{"formula": "Rb7V2F11", "sg": "I4/mmm", "xc": "DFT (r2SCAN)", "calculated band gap [eV]": 1.29}
{"formula": "rhombohedral Co3IrO6", "sg": "R3", "xc": "r2SCAN+U", "total magnetic moment per atom [μB per atom]": 0.40}